Computed values

Q: What does DFT-r2SCAN give for Mg$_{2}$WMoN$_{4}$ (P$\bar{6}$m2)?
A: The unit cell volume is 77.28 Å³ and the number of formula units Z is 1.